Calculated properties

SnIrTe (P21/c), gap: HSE06
functional: r2SCAN+rVV10 with the gap of HSE06, with independent particles
absorber thickness for OD = 3 at λ = 193 nm: 41 nm
Re(ñ) of the film at 193 nm: 1.61
Im(ñ) of the film at 193 nm: 2.61